Q: What does r²SCAN+rVV10 with HSE06 band edges give for TlAgTe(001) (Pnma) on InP(111)B (F-43m)?
A: The VBO (TlAgTe relative to InP) is 0.00649 eV and the CBO (TlAgTe relative to InP) is -0.496 eV.

Q: What does r²SCAN+rVV10 with HSE06 band edges give for R-3m MgCN2(01-12) on P42/mnm SnO2(110)?
A: The VBO (MgCN2 relative to SnO2) is 2.12 eV and the CBO (MgCN2 relative to SnO2) is 4.29 eV.

Q: What does r²SCAN+rVV10 with HSE06 band edges give for RuIn3(001) (P4_2/mnm) on Zr3GeO8(001) (I-42m)?
A: The VBO (RuIn3 relative to Zr3GeO8) is 4.60 eV and the CBO (RuIn3 relative to Zr3GeO8) is -0.55 eV.

Q: What does r²SCAN+rVV10 with dielectric-dependent hybrid r²SCAN band edges give for ZnSnP2(101) (I-42d) on ZnSiAs2(101) (I-42d), fit 2 (remark: not checked against measurements)?
A: The VBO (ZnSnP2 relative to ZnSiAs2) is -0.19 eV and the CBO (ZnSnP2 relative to ZnSiAs2) is -0.18 eV.

Q: What does r²SCAN+rVV10 with HSE06 band edges give for SnS2(0001) (P-3m1) on Zn2V2O7(021) (C2/m)?
A: The VBO (SnS2 relative to Zn2V2O7) is 1.28 eV and the CBO (SnS2 relative to Zn2V2O7) is 0.112 eV.

Task: estimate the r²SCAN+rVV10 with HSE06 band edges result for Si2CN4(100) (Aea2) on CsPbF3(110) (Pm-3m).
Answer: VBO (Si2CN4 relative to CsPbF3) -1.01 eV and CBO (Si2CN4 relative to CsPbF3) 2.00 eV

Task: estimate the r²SCAN+rVV10 with HSE06 band edges result for YNbO4(22-1) (C2/c) on SrGeO3(10-1) (C2/c).
Answer: VBO (YNbO4 relative to SrGeO3) 0.288 eV and CBO (YNbO4 relative to SrGeO3) 0.203 eV

Task: estimate the r²SCAN+rVV10 with HSE06 band edges result for P63/mmc WS2(0001) on F-43m AlP(110).
Answer: VBO (WS2 relative to AlP) 0.89 eV and CBO (WS2 relative to AlP) 0.13 eV

Q: What does r²SCAN+rVV10 with HSE06 band edges give for SnS(100) (Pnma) on ScPdSb(110) (F-43m)?
A: The VBO (SnS relative to ScPdSb) is -0.97 eV.

Q: What does r²SCAN+rVV10 with HSE06 band edges give for TbNiSb(100) (F-43m) on ScN(100) (Fm-3m) (remark: 4f levels left out)?
A: The VBO (TbNiSb relative to ScN) is 0.59 eV and the CBO (TbNiSb relative to ScN) is 0.12 eV.

Q: What does r²SCAN+rVV10 with HSE06 band edges give for BaTe3(100) (P-42_1m) on AlP(110) (F-43m)?
A: The VBO (BaTe3 relative to AlP) is 0.51 eV and the CBO (BaTe3 relative to AlP) is -0.37 eV.

Task: estimate the r²SCAN+rVV10 with HSE06 band edges result for Na2O(111) (Fm-3m) on AlP(111)A (F-43m).
Answer: VBO (Na2O relative to AlP) -2.84 eV and CBO (Na2O relative to AlP) -1.51 eV

Task: estimate the r²SCAN+rVV10 with HSE06 band edges result for RbNdS2(10-14) (R-3m) on PbTiO3(100) (Pm-3m) (remark: 4f levels left out).
Answer: VBO (RbNdS2 relative to PbTiO3) 0.78 eV and CBO (RbNdS2 relative to PbTiO3) 1.15 eV

Task: estimate the r²SCAN+rVV10 with HSE06 band edges result for R-3m GeSb2Te4(0001) on P63/mmc WS2(0001).
Answer: VBO (GeSb2Te4 relative to WS2) 0.809 eV

Task: estimate the r²SCAN+rVV10 with HSE06 band edges result for AgCl(110) (Fm-3m) on La2O3(110) (Ia-3).
Answer: VBO (AgCl relative to La2O3) 0.60 eV and CBO (AgCl relative to La2O3) -1.95 eV

Q: What does r²SCAN+rVV10 with HSE06 band edges give for ZrSiO4(110) (I4_1/amd) on Ba2SnO4(001) (I4/mmm)?
A: The VBO (ZrSiO4 relative to Ba2SnO4) is -1.47 eV and the CBO (ZrSiO4 relative to Ba2SnO4) is 0.598 eV.